Simulation summary

[DFT (r2SCAN)] Pd4ZnSi [Pnma]: heat of formation = -0.57 eV atom⁻¹
[SevenNet-l3i5 (machine-learned potential)] L12 Pt3Ge [Pm-3m]: heat of formation = -0.27 eV atom⁻¹
[r2SCAN+U] BaSrMn2O6 [P63/mmc]: heat of formation = -2.54 eV atom⁻¹
[PET-OMAD-S (machine-learned potential)] Sn5S2Te3 [R-3m]: heat of formation = -0.35 eV atom⁻¹